Simulation summary

r2SCAN run on Cu2ZnSnS4 (CZTS) in Pmn2_1, No. 31, Cl-for-S substitution (site 3 of 3), 1 in every 16 substituted finished: total magnetization of the cell = 1 Bohr magnetons, maximum atom-resolved spin moment = 0.165 Bohr magnetons
r²SCANh run on Cs2Te3 in Immm, No. 71, Sb-for-Te substitution (4-fold site), 1 in every 21 substituted finished: total magnetization of the cell = 1 Bohr magnetons, maximum atom-resolved spin moment = 0.407 Bohr magnetons
r²SCAN+rVV10 run on Sr4Zr4O11 in P1, Y substituting for Zr (site 4 of 4), 1 in 8 finished: total magnetization of the cell = 1 Bohr magnetons, maximum atom-resolved spin moment = 0.048 Bohr magnetons
PBEsol run on ordered Ge0.75Si0.25 in P3m1, No. 156, As-for-Si substitution (site 1 of 4), 1 in every 12 substituted (remark: doubtful) finished: total magnetization of the cell = 0.250 Bohr magnetons, maximum atom-resolved spin moment = 0.019 Bohr magnetons
r2SCAN run on V2Ni9Ga in P4/mmm, No. 123, Si-for-Ga substitution, 1 in every 4 substituted (remark: doubtful) finished: total magnetization of the cell = 4.325 Bohr magnetons
N12 run on Sr2CrNbO6 in C2/m, No. 12, F-for-O substitution (5-fold site), 1 in every 18 substituted (remark: not the ground state) finished: total magnetization of the cell = 7.999 Bohr magnetons, maximum atom-resolved spin moment = 2.478 Bohr magnetons
PBEsol run on BiAlF6 in R-3, neutral Al vacancy, 32-atom cell finished: total magnetization of the cell = 3 Bohr magnetons, maximum atom-resolved spin moment = 0.288 Bohr magnetons
HSE06 run on Bi2Sb2S3Te3, Zr substituting for Bi in a sheet, 1 in 4 (remark: doubtful) finished: total magnetization of the cell = 0.000 Bohr magnetons, maximum atom-resolved spin moment = 0.000 Bohr magnetons